Computed values

With r2SCAN, we obtain for ordered Ni3Ge0.2Si0.8 (P4/mmm, no. 123) an energy above hull (E_hull) of 1 meV per atom, an energy of cohesion of 5.02 eV per atom, a total density of states (TDOS) at EF of 0.48 per eV per atom, a bare Sommerfeld coefficient of 4.48 mJ/(mol K²) and a crystallographic density Dx of 8.41 g/cc.